DFT-r2SCAN predicts that La2Ag3Al (space group Cm) has a volume per atom of 24.2 Å³ per atom.
DFT-r2SCAN gives Na2OsF7 (space group P-3) a volume per atom of 16.1 Å³ per atom.
DFT-r2SCAN gives Pd5Au3 (space group Cmmm) a volume per atom of 15.9 Å³ per atom.
DFT-r2SCAN predicts that Ag2Zn (space group I4/mmm) has a volume per atom of 16.1 Å³ per atom.
r²SCAN+rVV10 predicts that Rb3CeP2Se8 (space group P21/c) has a volume per atom of 30.8 Å³ per atom.
OFR2 gives Al3InAsSb3 (space group Cm) a volume per atom of 28.6 Å³ per atom.
DFT-r2SCAN gives ZrSnO4 (space group Cmmm) (at 2 GPa) a volume per atom of 12.4 Å³ per atom.
DFT-r2SCAN predicts that Ba2LuScAu2Te6 (space group C2/m) has a volume per atom of 31.2 Å³ per atom.